First-principles data

Hf₂MnGe₂ in C2/m by r²SCAN -> E above hull 69 meV per atom, cohesive energy 5.33 eV atom⁻¹, density of states at the Fermi level 0.33 per eV per atom, bare linear specific-heat coefficient γb 3.90 mJ/(mol K²), theoretical density 10.76 g/cm³, E_form (SOC) -0.587 eV atom⁻¹
CaGaAl in P-6m2 by r²SCAN -> E above hull 41 meV per atom, cohesive energy 3.28 eV atom⁻¹, density of states at the Fermi level 0.41 per eV per atom, bare linear specific-heat coefficient γb 2.88 mJ/(mol K²), theoretical density 3.32 g/cm³
DyAu2Al2 in P4/nmm by r²SCAN (remark: 4f levels left out) -> E above hull 0.0 meV per atom, density of states at the Fermi level 0.40 per eV per atom, bare linear specific-heat coefficient γb 4.65 mJ/(mol K²), theoretical density 10.46 g/cm³, E_form (SOC) -0.784 eV atom⁻¹
IrPt₅ in Cmmm by r²SCAN -> E above hull 55 meV per atom, cohesive energy 5.87 eV atom⁻¹, density of states at the Fermi level 1.62 per eV per atom, bare linear specific-heat coefficient γb 22.98 mJ/(mol K²), theoretical density 21.39 g/cm³, E_form (SOC) 0.055 eV atom⁻¹
RhIrTe₄ in P2/m by r²SCAN+rVV10 -> E above hull 39 meV per atom, cohesive energy 4.28 eV atom⁻¹, density of states at the Fermi level 0.55 per eV per atom, bare linear specific-heat coefficient γb 7.80 mJ/(mol K²), theoretical density 9.22 g/cm³, E_form (SOC) -0.370 eV atom⁻¹
YMn₁₂C₆ in R3̄m by r²SCAN -> E above hull 158 meV per atom, cohesive energy 4.64 eV atom⁻¹, density of states at the Fermi level 0.39 per eV per atom, bare linear specific-heat coefficient γb 17.5 mJ/(mol K²), theoretical density 7.03 g/cm³
CaRh₄As₁₂ in Im3̄ by r²SCAN -> E above hull 62 meV per atom, cohesive energy 3.97 eV atom⁻¹, density of states at the Fermi level 0.42 per eV per atom, bare linear specific-heat coefficient γb 16.8 mJ/(mol K²), theoretical density 7.09 g/cm³
La3Al2Ge4 in C2/m by r²SCAN -> E above hull 57 meV per atom, cohesive energy 4.57 eV atom⁻¹, density of states at the Fermi level 0.40 per eV per atom, bare linear specific-heat coefficient γb 8.55 mJ/(mol K²), theoretical density 5.90 g/cm³
V2WP3 in Pmc21 by r²SCAN -> E above hull 97 meV per atom, cohesive energy 5.26 eV atom⁻¹, density of states at the Fermi level 0.43 per eV per atom, bare linear specific-heat coefficient γb 6.12 mJ/(mol K²), theoretical density 7.64 g/cm³, E_form (SOC) -0.670 eV atom⁻¹
Ba₂Pt₆GeSb in R3̄m by r²SCAN -> E above hull 86 meV per atom, cohesive energy 5.14 eV atom⁻¹, density of states at the Fermi level 0.39 per eV per atom, bare linear specific-heat coefficient γb 9.1 mJ/(mol K²), theoretical density 11.75 g/cm³, E_form (SOC) -0.632 eV atom⁻¹
GdCrB₄ in Pbam by r²SCAN -> E above hull 0.0 meV per atom, cohesive energy 6.03 eV atom⁻¹, density of states at the Fermi level 0.05 per eV per atom, bare linear specific-heat coefficient γb 0.72 mJ/(mol K²), theoretical density 6.98 g/cm³
MgZrCu₂ in Fm3̄m by r²SCAN -> E above hull 0.0 meV per atom, cohesive energy 3.98 eV atom⁻¹, density of states at the Fermi level 0.39 per eV per atom, bare linear specific-heat coefficient γb 3.68 mJ/(mol K²), theoretical density 6.30 g/cm³
β-DyAl₃ by r²SCAN -> E above hull 8 meV per atom, density of states at the Fermi level 0.27 per eV per atom, bare linear specific-heat coefficient γb 2.56 mJ/(mol K²), theoretical density 5.31 g/cm³; vs experimental value: DyAl3 (phase not stated): density = 5.267 g/cm³ (X-ray density)
Na₂MnOsO₆ in I4/m by r²SCAN+U -> E above hull 52 meV per atom, density of states at the Fermi level 0.25 per eV per atom, bare linear specific-heat coefficient γb 5.9 mJ/(mol K²), theoretical density 5.89 g/cm³, E_form (SOC) -1.655 eV atom⁻¹
BaFeF₆ in R3̄m by r²SCAN+U -> E above hull 15 meV per atom, density of states at the Fermi level 0.52 per eV per atom, bare linear specific-heat coefficient γb 9.76 mJ/(mol K²), theoretical density 4.57 g/cm³
PtCu₅Al₆ in Immm by r²SCAN -> E above hull 69 meV per atom, cohesive energy 4.24 eV atom⁻¹, density of states at the Fermi level 0.21 per eV per atom, bare linear specific-heat coefficient γb 5.8 mJ/(mol K²), theoretical density 7.09 g/cm³, E_form (SOC) -0.345 eV atom⁻¹
Cs₃CaTc₂O₈ in P3̄m1 by r²SCAN -> E above hull 58 meV per atom, cohesive energy 4.82 eV atom⁻¹, density of states at the Fermi level 0.50 per eV per atom, bare linear specific-heat coefficient γb 16.7 mJ/(mol K²), theoretical density 4.51 g/cm³
La3RhCu in P21/c by r²SCAN -> E above hull 34 meV per atom, cohesive energy 4.63 eV atom⁻¹, density of states at the Fermi level 0.82 per eV per atom, bare linear specific-heat coefficient γb 9.70 mJ/(mol K²), theoretical density 6.93 g/cm³
Co3RhIr4 in Pmma by r²SCAN -> E above hull 63 meV per atom, cohesive energy 5.96 eV atom⁻¹, density of states at the Fermi level 0.95 per eV per atom, bare linear specific-heat coefficient γb 17.92 mJ/(mol K²), theoretical density 16.64 g/cm³, E_form (SOC) 0.044 eV atom⁻¹
TiMo₃As₄ in Pm by r²SCAN -> E above hull 26 meV per atom, cohesive energy 4.60 eV atom⁻¹, density of states at the Fermi level 0.61 per eV per atom, bare linear specific-heat coefficient γb 11.52 mJ/(mol K²), theoretical density 8.00 g/cm³
La2Rh4Ga3Ge in P-4m2 by r²SCAN -> E above hull 37 meV per atom, cohesive energy 5.09 eV atom⁻¹, density of states at the Fermi level 0.54 per eV per atom, bare linear specific-heat coefficient γb 12.8 mJ/(mol K²), theoretical density 8.58 g/cm³
Ba₃Ag₄Al₄ in Cmcm by r²SCAN -> E above hull 15 meV per atom, cohesive energy 3.19 eV atom⁻¹, density of states at the Fermi level 0.37 per eV per atom, bare linear specific-heat coefficient γb 9.6 mJ/(mol K²), theoretical density 5.43 g/cm³
Ca3CoC4 in C2/m by r²SCAN -> E above hull 84 meV per atom, cohesive energy 5.33 eV atom⁻¹, density of states at the Fermi level 0.17 per eV per atom, bare linear specific-heat coefficient γb 3.12 mJ/(mol K²), theoretical density 3.08 g/cm³
Ca₃InP in C2/m by r²SCAN+rVV10 -> E above hull 91 meV per atom, cohesive energy 3.41 eV atom⁻¹, density of states at the Fermi level 0.30 per eV per atom, bare linear specific-heat coefficient γb 3.50 mJ/(mol K²), theoretical density 2.92 g/cm³